{"formula": "GaMgTm", "sg": "P-62m", "case": "hole transport", "xc": "HSE06", "thermoelectric power (TEP) at 600 K with doping of 1e+18 per cubic centimetre [uV/K]": -29, "thermoelectric power (TEP) at 600 K with doping of 1e+19 per cubic centimetre [uV/K]": -28, "thermoelectric power (TEP) at 600 K with doping of 1e+20 per cubic centimetre [uV/K]": -27, "thermoelectric power (TEP) at 600 K with doping of 1e+21 per cubic centimetre [uV/K]": 26}
{"formula": "CaCl2-type CaBr2", "sg": "Pnnm", "case": "holes", "xc": "HSE06 + spin-orbit coupling", "thermoelectric power (TEP) at 600 K with doping of 1e+18 per cubic centimetre [uV/K]": 644, "thermoelectric power (TEP) at 600 K with doping of 1e+19 per cubic centimetre [uV/K]": 447, "thermoelectric power (TEP) at 600 K with doping of 1e+20 per cubic centimetre [uV/K]": 264, "thermoelectric power (TEP) at 600 K with doping of 1e+21 per cubic centimetre [uV/K]": 146}
{"formula": "Sr3SbN", "sg": "P63/mmc", "case": "electrons", "xc": "r2SCAN + spin-orbit coupling", "thermoelectric power (TEP) at 600 K with doping of 1e+18 per cubic centimetre [uV/K]": -597, "thermoelectric power (TEP) at 600 K with doping of 1e+19 per cubic centimetre [uV/K]": -400, "thermoelectric power (TEP) at 600 K with doping of 1e+20 per cubic centimetre [uV/K]": -212, "thermoelectric power (TEP) at 600 K with doping of 1e+21 per cubic centimetre [uV/K]": -72}
{"formula": "CaLiN", "sg": "Pnma", "case": "hole transport", "xc": "r2SCAN + spin-orbit coupling", "thermoelectric power (TEP) at 600 K with doping of 1e+18 per cubic centimetre [uV/K]": 817, "thermoelectric power (TEP) at 600 K with doping of 1e+19 per cubic centimetre [uV/K]": 618, "thermoelectric power (TEP) at 600 K with doping of 1e+20 per cubic centimetre [uV/K]": 422, "thermoelectric power (TEP) at 600 K with doping of 1e+21 per cubic centimetre [uV/K]": 236}